| Formula | Space group | Method | Absorption cross section per particle volume (C_abs/V) for a small sphere immersed in water, 400 to 700 nm [μm²/μm³] | Absorption cross section per particle volume (C_abs/V) for a small sphere immersed in water, 700 to 1350 nm [μm²/μm³] |
|---|---|---|---|---|
| Ba5SnI4 | I4/m | r2SCAN+rVV10 | 23 | 17 |